Simulation summary

Within r²SCAN, Rb2PbO3 in Cmc21 is found to have a unit cell volume of 490.1 Å³ and a number of atoms in the cell of 24.

Within r2SCAN+rVV10, SrAgSeF in P4/nmm, no. 129 is found to have a unit cell volume (Z = 2) of 158.2 Å³.